Computed values

Crystal; Symmetry; Functional; Result
BaLaMgScTe5; Cmc21; r2SCAN meta-GGA; "unit cell volume (36 atoms) 1198 Å³; volume per atom 33.28 Å³"
AlCu; No. 129; WC; "unit cell volume 52.98 Å³; number of formula units Z 2"